DFT results

Task: estimate the DFT-r2SCAN result for Cs3LaAc2O6 in C2/m.
Answer: number of 6d electrons per actinium atom in filled states 1.2, occupied Ac 6d band center relative to the valence band maximum -1.43 eV, number of 5f electrons per actinium atom in filled states 0.5, occupied Ac 5f band center relative to the valence band maximum -1.06 eV, number of 2p electrons per oxygen atom in filled states 4.9 and occupied O 2p band center relative to the valence band maximum -0.98 eV

Q: What does WC give for tetragonal Ni2Cu2Al in I4/mmm?
A: The N(E) within ~0.2 eV of EF is 0.432 states/eV per atom.

Q: What does r²SCAN+U give for Cr2P2O7 in C2/m?
A: The net spin moment is 0.00 μB per atom.

Task: estimate the PBE0 result for Zn on Ga's site next to a vacancy of In in InGaZnO4 in P2/m (an ordered alloy) (remark: Zn_Ga–v_In(-4) can rearrange into a lower defect; Zn_Ga–v_In(-4) may not be converged; Zn_Ga–v_In can rearrange into a lower defect).
Answer: pairing energy for (Zn_Ga-V_In)′′′′ formed from Zn_Ga′ + V_In′′′ (positive means attraction) -0.96 eV

Task: estimate the DFT-r2SCAN result for tetragonal V2CrFe in P4/mmm.
Answer: bare Drude plasma energy 4.80 eV, energy of the lowest plasmon mode 10.52 eV, percentage of solar radiation absorbed by an opaque slab 43 %, VLT (10 nm film) 16 %, width of the hyperbolic region 0.00 eV and mean imaginary part of the interband dielectric function from 800 to 2500 nm 31

Task: estimate the DFT-r2SCAN result for cubic Ba4CaB3N6 in Im-3m.
Answer: DOS at the Fermi level 0.71 per eV per atom

Task: estimate the DFT-r2SCAN result for tetragonal Sr2BiNbO6 in P4mm.
Answer: Bi NQCC (absolute value) 357 MHz, position of the highest-frequency peak in the bismuth NQR spectrum 59.6 MHz, Nb-site Vzz 12.1 ×10²¹ V/m², electric field gradient asymmetry η at the niobium nucleus 0.00, Nb NQCC (absolute value) 93.9 MHz and position of the highest-frequency peak in the niobium NQR spectrum 15.7 MHz

Task: estimate the r²SCAN+rVV10 result for tetragonal Ga2AsP(100) [zincblende (110)]/orthorhombic SrZrO3(010).
Answer: work of separation 1.00 J/m², smallest cross-interface atomic separation 1.97 Å and dipole-induced potential shift at the interface 2.13 eV

Q: What does DFT-r2SCAN give for triclinic Sc3MoMn8 in P1?
A: The Sc 3d contribution to N(EF) in states per eV per Sc atom is 0.77, the Mo 4d contribution to N(EF) in states per eV per Mo atom is 1.05 and the Mn 3d contribution to N(EF) in states per eV per Mn atom is 0.51.

Q: What does r²SCAN+U give for monoclinic CuTa2(P2O7)3 in P21/c?
A: The absolute difference between majority- and minority-spin VBM energies is 0.48 eV and the width of the fully spin-polarized energy window above the CBM is 0.64 eV.

Q: What does DFT-r2SCAN give for La6PdAg in I4/mmm?
A: The La 5d contribution to N(EF) in states per eV per La atom is 1.20, the La 4f contribution to N(EF) in states per eV per La atom is 0.14, the Pd 4d contribution to N(EF) in states per eV per Pd atom is 0.22 and the Ag 4d contribution to N(EF) in states per eV per Ag atom is 0.082.

Q: What does DFT-r2SCAN give for Mg2Pt2Zn in Immm?
A: The ε2^inter(3 eV) is 10 and the ε2^inter(5 eV) is 6.1.

Task: estimate the DFT-r2SCAN result for hexagonal Hf3Ni2Cu4 in P-62m.
Answer: Hf 5d contribution to N(EF) in states per eV per Hf atom 0.80, Ni 3d contribution to N(EF) in states per eV per Ni atom 0.25 and Cu 3d contribution to N(EF) in states per eV per Cu atom 0.080

Q: What does DFT-r2SCAN give for BaPtIn in C2/m?
A: The formation energy from the elements is -0.81 eV per atom.

Task: estimate the r²SCAN + spin-orbit coupling result for CdSiP2 in I-42d.
Answer: relaxation-time-normalized electrical conductivity of the undoped crystal parallel to the a axis at 900 K 0.00031 ×10¹⁸ per Ω m s and intrinsic c-axis conductivity normalised by the relaxation time τ at 900 K 0.00022 ×10¹⁸ per Ω m s

Task: estimate the DFT-r2SCAN result for triclinic RhSi3P3 in P1.
Answer: bulk modulus divided by modulus of rigidity 1.39, longitudinal sound velocity 8.04 km s⁻¹, shear-wave speed cs 4.87 km s⁻¹, average acoustic velocity 5.38 km s⁻¹, θ_Debye 628 K and minimum phonon thermal conductivity 1.5 W/(m·K)